First-principles data

With HSE06, we obtain for the Al₂CuPd₆ (1 0 0) surface (Fmmm) (4.0 Å thick film) (remark: doubtful) an average DOS within approximately ±0.2 eV of the Fermi level of 0.376 states/eV per atom.
Calculations on AgF₆Fr₂ (I4/mmm) with r2SCAN (remark: has imaginary modes; without LO-TO splitting) yield a highest Γ-point phonon frequency of 611 cm^-1.
With OFR2, we obtain for Ca₂PdPt (Fm3̄m) an average volume per atom of 21 A^3/atom.
With r2SCAN, we obtain for Fe₂NiPt₆ (Fmmm) an average volume per atom of 14 A^3/atom.
Calculations on HgS₂Zn (P4̄m2) with HSE06 + SOC yield an undoped thermopower S at 900 K with relaxation time inversely proportional to the DOS of -847 uV/K.
Calculations on CaIrSi3 (I4mm) with r2SCAN yield an electric field gradient Vzz at Ca of 1.16 ×10²¹ V/m², a η of the EFG at Ca of 0.00, a magnitude of the Ca quadrupole coupling constant of 1.14 MHz and a highest ν_NQR(Ca) of 0.245 MHz.
With PBEsol, we obtain for CoGaHf₄ (P4/mcc) an average DOS within approximately ±0.4 eV of the Fermi level of 1.154 states/eV per atom.
With r²SCAN+U, we obtain for KCu2SnF8 (P-1) an electric field gradient Vzz at K of -2.78 ×10²¹ V/m², a η of the EFG at K of 0.92, a magnitude of the K quadrupole coupling constant of 4.05 MHz, a highest ν_NQR(K) of 2.29 MHz, an electric field gradient Vzz at Cu of -6.80 ×10²¹ V/m² and a η of the EFG at Cu of 0.98.